Calculated properties

* Cs$_{3}$Pb$_{2}$(CO$_{3}$)$_{3}$I (space group C2/m, no. 12): r²SCAN volume 22.1 Å³ per atom
* Ti$_{3}$NbC (space group C2/m, no. 12): r²SCAN bulk modulus 153 GPa
* Ti$_{4}$Fe$_{2}$Ga$_{5}$ (space group P2/m, no. 10): r²SCAN log moment slope with log volume 4.04, hydrostatic bulk modulus 114 GPa
* KO$_{8}$ (space group I4mm, no. 107): r²SCAN density of states within about 0.2 eV of the Fermi level 0.398 states/eV per atom
* CuAgSc$_{2}$S$_{3}$Te (space group Cm, no. 8): MACE-MPA-0+D3(BJ) (machine-learned potential) volume 23.6 Å³ per atom
* paraelectric thiourea (CH$_{4}$N$_{2}$S), under an applied pressure of 8 GPa: SG4 (remark: doubtful) hole mass (harmonic mean over directions) 0.954 m_e
* CuCrO$_{2}$ (space group P6$_{3}$/mmc, no. 194): GW (G₀W₀@r2SCAN) quasiparticle weight at valence top 0.68, quasiparticle weight at conduction bottom 0.72
* hexagonal La2O3 (space group P-3m1), +5.4% shear strain between [11-20] and [1-100]: r2SCANh calculated band gap 4.99 eV [experimental value: unstrained La2O3 (P-3m1): band gap 6.0 eV (indirect, approximate)]
* LaMnO$_{4}$ (space group P2$_{1}$/c, no. 14), for T = 600 K: r2SCAN+U median free path (heat carriers) 6.0 nm, median speed (heat carriers) 2.3 km/s, median lifetime (heat carriers) 2.0 ps
* CsYCdSe$_{3}$ (space group Cmcm, no. 63), for T = 300 K: r2SCAN+rVV10 median speed (heat carriers along the worst direction) 0.83 km/s, median lifetime (heat carriers along the worst direction) 11 ps
* Li$_{3}$Pb (space group Fm$\bar{3}$m, no. 225): r²SCAN resistivity at 300 K 15.0 μΩ cm
* Bi$_{2}$MnF$_{8}$ (space group C2/m, no. 12): r2SCAN+U hole mass (at 33° from [101]) 4.6 m_e, hole mass (at 16° from [10−1]) 18 m_e, hole mass (along b) 18 m_e
* tetragonal BiOBr (001)/monoclinic Ta$_{2}$O$_{5}$ (110): r2SCAN+rVV10 with HSE06 band edges valence offset (film less substrate) -0.998 eV, conduction offset (film less substrate) -2.89 eV
* EuThAs2 (space group R-3m): r2SCAN+rVV10 nearest neighbours (Th–As) 2.99 Å, nearest neighbours (Eu–As) 3.07 Å
* YVO4 (space group I41/amd), O vacancy: r2SCAN with HSE06 band edges (remark: further charges may be stable) unpaired electrons (charge +2) 0.00, unpaired electrons (charge +1) 1, unpaired electrons (charge 0) 0.00
* Ba$_{2}$Au$_{3}$Sn$_{6}$ (space group P$\bar{6}$2m, no. 189): r²SCAN mean Bader charge (Ba) 1.28 e, mean Bader charge (Au) -1.06 e, mean Bader charge (Sn) 0.10 e